Computed values

| formula | space group | functional | result | measured |
|---|---|---|---|---|
| Cs2Hg3S4 | Ibam | r2SCAN+rVV10 shifted to the HSE06 gap | refractive index at long wavelengths 2.29; electronic permittivity 5.22; refractive index at 589 nm 2.42; birefringence at long wavelengths 0.132; birefringence at 589 nm 0.141; Abbe number 12 | - |
| CaMg2AsP | P3m1 | r2SCAN shifted to the HSE06 gap | refractive index at long wavelengths 2.74; electronic permittivity 7.53; refractive index at 589 nm 3.06; birefringence at long wavelengths 0.060; birefringence at 589 nm 0.096; onset of direct absorption at 1 per μm 2.85 eV | - |
| Cs3Ti2Cl9 | P63/mmc | r2SCAN+U+rVV10 shifted to the HSE06 gap | refractive index at long wavelengths 1.78; electronic permittivity 3.18; refractive index at 589 nm 1.82; birefringence at long wavelengths 0.019; birefringence at 589 nm 0.024; onset of direct absorption at 1 per μm 2.73 eV | - |
| alluaudite-like Na3In2(PO4)3 | - | r2SCAN shifted to the HSE06 gap | refractive index at long wavelengths 1.64; electronic permittivity 2.69; refractive index at 589 nm 1.65; birefringence at long wavelengths 0.019; birefringence at 589 nm 0.020; Abbe number 66 | - |
| Au2(Se6)(AsF6)2 | P-1 | r2SCAN+rVV10 shifted to the HSE06 gap | refractive index at long wavelengths 2.18; electronic permittivity 4.76; refractive index at 589 nm 2.41; birefringence at long wavelengths 0.342; birefringence at 589 nm 0.587; onset of direct absorption at 1 per μm 2.28 eV | - |
| K3PdCl5 | P4/mbm | r2SCAN+rVV10 shifted to the HSE06 gap | refractive index at long wavelengths 1.74; electronic permittivity 3.02; refractive index at 589 nm 1.78; birefringence at long wavelengths 0.082; birefringence at 589 nm 0.097; Abbe number 21 | - |
| Na5NbS4Cl2 | Amm2 | r2SCAN+rVV10 shifted to the HSE06 gap | refractive index at long wavelengths 1.95; electronic permittivity 3.81; refractive index at 589 nm 2.06; birefringence at long wavelengths 0.052; birefringence at 589 nm 0.068; Abbe number 11 | - |
| Cs2TlYBr6 | P21/c | r2SCAN shifted to the HSE06 gap + SOC | refractive index at long wavelengths 1.83; electronic permittivity 3.34; refractive index at 589 nm 1.88; birefringence at long wavelengths 0.019; birefringence at 589 nm 0.021; Abbe number 22 | - |
| Ba2EuPuO6 | P21/c | r2SCAN shifted to the HSE06 gap | refractive index at long wavelengths 2.04; electronic permittivity 4.15; refractive index at 589 nm 2.11; birefringence at long wavelengths 0.053; birefringence at 589 nm 0.084; Abbe number 13 | - |
| CsCrVCl6 | P312 | r2SCAN+U+rVV10 shifted to the HSE06 gap | refractive index at long wavelengths 1.79; electronic permittivity 3.22; refractive index at 589 nm 2.48; birefringence at long wavelengths 0.088; birefringence at 589 nm 1.038; onset of direct absorption at 1 per μm 2.02 eV | - |
| C2H2N4O3 | P21/c | r2SCAN+rVV10 shifted to the HSE06 gap | refractive index at long wavelengths 1.82; electronic permittivity 3.31; refractive index at 589 nm 1.91; birefringence at long wavelengths 0.273; birefringence at 589 nm 0.275; Abbe number 9.8 | - |
| ordered K0.25Na0.75AlGeO4 | P21 | r2SCAN shifted to the HSE06 gap | refractive index at long wavelengths 1.58; electronic permittivity 2.50; refractive index at 589 nm 1.59; birefringence at long wavelengths 0.007; birefringence at 589 nm 0.007; Abbe number 59 | - |
| Cs3Nb2Cl9 | P63/mmc | r2SCAN+rVV10 shifted to the HSE06 gap | refractive index at long wavelengths 2.13; electronic permittivity 4.53; refractive index at 589 nm 1.79; birefringence at long wavelengths 0.646; birefringence at 589 nm 0.324; onset of direct absorption at 1 per μm 1.33 eV | - |
| CoMn2SiO4 | Cm | r2SCAN+U shifted to the HSE06 gap | refractive index at long wavelengths 2.26; electronic permittivity 5.09; refractive index at 589 nm 2.47; birefringence at long wavelengths 0.170; birefringence at 589 nm 0.871; onset of direct absorption at 1 per μm 1.69 eV | - |
| AuV2O6 | P-1 | r2SCAN+U shifted to the HSE06 gap | refractive index at long wavelengths 2.58; electronic permittivity 6.67; refractive index at 589 nm 2.52; birefringence at long wavelengths 0.869; birefringence at 589 nm 1.114; onset of direct absorption at 1 per μm 1.67 eV | - |
| CsAuPSeS2 | C2/m | r2SCAN+rVV10 shifted to the HSE06 gap | refractive index at long wavelengths 2.30; electronic permittivity 5.27; refractive index at 589 nm 2.43; birefringence at long wavelengths 0.122; birefringence at 589 nm 0.132; onset of direct absorption at 1 per μm 2.84 eV | - |
| FeAlH3 | Cmcm | r2SCAN+rVV10 shifted to the HSE06 gap | refractive index at long wavelengths 3.03; electronic permittivity 9.16; refractive index at 589 nm 3.10; birefringence at long wavelengths 0.702; birefringence at 589 nm 0.356; onset of direct absorption at 1 per μm 1.20 eV | - |
| Ba3InSe4Cl | I4/mcm | r2SCAN+rVV10 shifted to the HSE06 gap | refractive index at long wavelengths 2.28; electronic permittivity 5.21; refractive index at 589 nm 2.40; birefringence at long wavelengths 0.072; birefringence at 589 nm 0.093; Abbe number 15 | - |
| Ni6PdO8 | Fm-3m | r2SCAN+U shifted to the HSE06 gap | refractive index at long wavelengths 2.31; electronic permittivity 5.31; refractive index at 589 nm 2.41; Abbe number 17; onset of direct absorption at 1 per μm 3.70 eV; calculated onset above band gap 0.49 eV | - |
| Cu2MgV2O8 | C2/m | r2SCAN shifted to the HSE06 gap | refractive index at long wavelengths 2.06; electronic permittivity 4.25; refractive index at 589 nm 2.12; birefringence at long wavelengths 0.212; birefringence at 589 nm 0.235; Abbe number 26 | - |
| Li3AgS2 | Ibam | r2SCAN shifted to the HSE06 gap | refractive index at long wavelengths 2.17; electronic permittivity 4.69; refractive index at 589 nm 2.26; birefringence at long wavelengths 0.013; birefringence at 589 nm 0.020; Abbe number 16 | - |
| RbLiSO4 | P21/c | r2SCAN shifted to the HSE06 gap | refractive index at long wavelengths 1.52; electronic permittivity 2.31; refractive index at 589 nm 1.53; birefringence at long wavelengths 0.006; birefringence at 589 nm 0.007; Abbe number 86 | - |
| AgCd2GaSe4 | I-42m | r2SCAN+rVV10 shifted to the HSE06 gap | refractive index at long wavelengths 2.57; electronic permittivity 6.62; refractive index at 589 nm 2.80; birefringence at long wavelengths 0.025; birefringence at 589 nm 0.094; onset of direct absorption at 1 per μm 1.56 eV | - |
| KBC3F5 | P21/c | r2SCAN shifted to the HSE06 gap | refractive index at long wavelengths 1.56; electronic permittivity 2.43; refractive index at 589 nm 1.58; birefringence at long wavelengths 0.203; birefringence at 589 nm 0.226; Abbe number 32 | - |
| Na2CuF4 | P21/c | r2SCAN shifted to the HSE06 gap | refractive index at long wavelengths 1.40; electronic permittivity 1.97; refractive index at 589 nm 1.41; birefringence at long wavelengths 0.041; birefringence at 589 nm 0.044; Abbe number 77 | - |
| Cs6WP4 | P63mc | r2SCAN+rVV10 shifted to the HSE06 gap | refractive index at long wavelengths 2.45; electronic permittivity 5.99; refractive index at 589 nm 2.93; birefringence at long wavelengths 0.030; birefringence at 589 nm 0.331; onset of direct absorption at 1 per μm 1.62 eV | - |
| NiIrSe6 | P-1 | r2SCAN shifted to the HSE06 gap | refractive index at long wavelengths 3.59; electronic permittivity 12.9; refractive index at 589 nm 4.00; birefringence at long wavelengths 0.604; birefringence at 589 nm 1.245; onset of direct absorption at 1 per μm 1.08 eV | - |
| PmBN2 | R-3c | r2SCAN shifted to the HSE06 gap | refractive index at long wavelengths 2.38; electronic permittivity 5.66; refractive index at 589 nm 2.47; birefringence at long wavelengths 0.083; birefringence at 589 nm 0.088; Abbe number 20 | - |
| FePO4 | I-4 | r2SCAN+U shifted to the HSE06 gap | refractive index at long wavelengths 1.61; electronic permittivity 2.59; refractive index at 589 nm 1.64; birefringence at long wavelengths 0.002; birefringence at 589 nm 0.002; Abbe number 23 | FePO4 (heterosite, Pnma): refractive index = 1.86 (at 589 nm, least principal value, natural mineral, may contain Mn) |
| Na2MnO2 | C2/c | r2SCAN+U shifted to the HSE06 gap | refractive index at long wavelengths 1.79; electronic permittivity 3.19; refractive index at 589 nm 1.86; birefringence at long wavelengths 0.013; birefringence at 589 nm 0.012; onset of direct absorption at 1 per μm 2.53 eV | - |
| Cs4InCl5 | I4 | r2SCAN+rVV10 shifted to the HSE06 gap | refractive index at long wavelengths 1.71; electronic permittivity 2.94; refractive index at 589 nm 1.76; birefringence at long wavelengths 0.007; birefringence at 589 nm 0.010; Abbe number 23 | - |
| KNaPrNbO5 | P4/nmm | r2SCAN shifted to the HSE06 gap | refractive index at long wavelengths 1.87; electronic permittivity 3.49; refractive index at 589 nm 1.90; birefringence at long wavelengths 0.011; birefringence at 589 nm 0.014; Abbe number 37 | - |